Formula	Symmetry	System	Method	ρ(300 K) [μΩ-cm]
intermetallic ScCoAl5	P4/mmm, #123	-	r2SCAN	10.8
HfZrTi2N4	I-4m2	-	PBEsol	20.8
alpha-NiS	P63/mmc	-1.6% uniaxial strain along [1-100]	PBEsol	40.5
Nb2CSi	P-6m2	-	PBEsol	47.5